Computed values

When N on O's site next to Ti on Hf's site in HfSiO4 in I41/amd is calculated with hybrid DFT (HSE06) (remark: N_O–Ti_Hf(+4) may not be converged; the host may rearrange around N_O–Ti_Hf(+4)), the magnetic moment (q = +4) is 1 Bohr magnetons.
We ran hybrid DFT (HSE06) on a complex of a nitrogen-for-oxygen substitution and a fluorine-for-oxygen substitution in monoclinic zirconia and found that its magnetic moment (q = +3) is 1 Bohr magnetons, its magnetic moment (q = 0) is 0 Bohr magnetons and its magnetic moment (q = -1) is 1 Bohr magnetons.
When a complex of a sulfur-for-oxygen substitution and a carbon-for-oxygen substitution in quartz (silica) in P3_221, no. 154 is calculated with hybrid DFT (HSE06) (remark: C_O–S_O(+3) may not be converged), the magnetic moment (q = +3) is 1 Bohr magnetons.
When Ge on Ga's site next to In on Ga's site in wurtzite GaN in P63mc is calculated with hybrid DFT (HSE06), the magnetic moment (q = +1) is 0 Bohr magnetons.
When a complex of a phosphorus-for-carbon substitution and a nitrogen-for-carbon substitution in 4H-silicon carbide is calculated with hybrid DFT (HSE06), the magnetic moment (q = +2) is 0 Bohr magnetons, the magnetic moment (q = +1) is 1 Bohr magnetons and the magnetic moment (q = 0) is 0 Bohr magnetons.